DFT results

| formula | space group | method | cell volume V [Å³] | number of formula units Z | volume per atom [Å³] |
|---|---|---|---|---|---|
| Zn2Y2Cu2As3P | Cm | HSE06 | 385.0 | 2 | 19.25 |